Crystal; Space group; Method; Result
RbNaAsS₃; C2/m, no. 12; r2SCAN+rVV10; "minimum arsenic–sulfur bond distance d_min 2.15 Å; minimum sodium–sulfur bond distance d_min 2.87 Å; minimum rubidium–sulfur bond distance d_min 3.24 Å"
BaCrN₃; P2₁/m, no. 11; r2SCAN; "distance between nearest nitrogen atoms 1.29 Å; minimum chromium–nitrogen bond distance d_min 1.76 Å; minimum barium–nitrogen bond distance d_min 2.79 Å"
HfMnSi; P4/nmm, no. 129; r2SCAN; "minimum manganese–silicon bond distance d_min 2.46 Å; minimum hafnium–silicon bond distance d_min 2.72 Å"
Ca₅Mg₂Zn; Pbam, no. 55; r2SCAN; "minimum calcium–zinc bond distance d_min 3.07 Å; minimum calcium–magnesium bond distance d_min 3.40 Å"
Pm2GeCl2; R-3m; r2SCAN+rVV10; "minimum promethium–chlorine bond distance d_min 2.88 Å; minimum promethium–germanium bond distance d_min 2.94 Å"
Ag2CuPuCl8; P-1; r2SCAN+U+rVV10; "minimum copper–chlorine bond distance d_min 2.31 Å; minimum silver–chlorine bond distance d_min 2.59 Å; minimum plutonium–chlorine bond distance d_min 2.59 Å"
SrAgZnSn₂; I-4m2, no. 119; r2SCAN; "minimum silver–tin bond distance d_min 2.77 Å; minimum zinc–tin bond distance d_min 2.77 Å; minimum strontium–tin bond distance d_min 3.56 Å"